Calculated properties

crystal  space group  system  functional  remark  result
ScPdAg2  Pmmn  -  r²SCAN  -  elastic stiffness C44 35.4 GPa; elastic stiffness C55 41.5 GPa; elastic stiffness C66 22.4 GPa
orthorhombic CHf3N3Nb  Amm2  -  DFT-LDA  doubtful: it includes the strain energy of another functional's geometry  formation energy -1.74 eV per atom
triclinic Ge3I5La6  P-1  Se dopant on an I site (Se_I) (site 2 of 3), sublattice concentration 1/10  GGA-PBEsol  -  substitutional energy 0.33 eV
orthorhombic Hg3SeTe4Zn2  Imm2  neutral vacant Hg site (Va_Hg) (site 3 of 3), calculated in a cell of 30 atoms  r²SCAN  -  average outward displacement of the defect's nearest neighbors -0.289 Å; largest displacement magnitude among host-lattice atoms 0.326 Å